Calculated properties

DFT (r2SCAN) gives LiPdF4 in I41md a volume of the conventional unit cell of 283.2 Å³ and a number of atoms in the cell of 24.
DFT (r2SCAN) predicts that Si$_2$O$_3$Br$_2$ in C2 has a unit-cell volume of 610.4 Å³ and a number of atoms in the cell of 28.
DFT (r2SCAN) predicts that pyrochlore yttrium hafnate has a unit cell volume of 1144 Å³ and a number of formula units Z of 8.
DFT (r2SCAN) gives NaHgPO$_4$ in Cmcm a unit-cell volume (28 atoms) of 355.6 Å³.